Compound & Space group & System & Functional & Remark & Cell volume per atom [Å^3/atom] \\
\hline
In3GaTe4 & Pmmm & -2.4% uniaxial strain along [010] & r2SCAN & - & 28.8 \\
ZnInAlTe$_{4}$ & I$\bar{4}$, No. 82 & random solid solution & r²SCAN+rVV10 & - & 31.9 \\
SmMn2Ge2 & I4/mmm & - & r2SCAN & doubtful & 19.8 \\
B$_{2}$NP & P3m1, No. 156 & - & HSEsol & - & 8.6 \\
HP$_{2}$O$_{3}$ & P$\bar{1}$, No. 2 & no spin & r2SCAN & - & 17.4 \\
Sn3TeO4Br2 & Amm2 & - & PBEsol & - & 18.8 \\
FePt$_{2}$ & Immm, No. 71 & - & HSE06 & doubtful: it relaxed to a cell whose proportions differ from the given one's by over 8% & 14.6 \\
BaPtWO$_{6}$ & P312, No. 149 & - & r²SCAN+rVV10 & - & 15.2 \\